First-principles data

Formula	Space group	Method	Result
Al₂SrBa₂As₄	C2/m	DFT (r2SCAN)	unit-cell volume 511.4 Å³; number of atoms in the cell 18
GeTeSe4	P1	r2SCAN+rVV10	unit-cell volume 2094 Å³; number of formula units Z 12